Calculated properties

Crystal, Symmetry, Functional, E_exfol [meV Å⁻²], E_exfoliation [meV/atom], Monolayer density of states at the Fermi level [per eV per atom], Single-layer band overlap [eV], Φ_monolayer [eV]
Ta4MoSe10, Cm, r²SCAN+rVV10, 23.3, 79, 0.21, 0.25, 5.50